Calculated properties

Within DFT (LDA), monoclinic Pb<sub>3</sub>SiCl<sub>2</sub> (C2/m) is found to have a cell volume V (Z = 2) of 332.7 Å³ and a volume per atom of 27.72 Å³.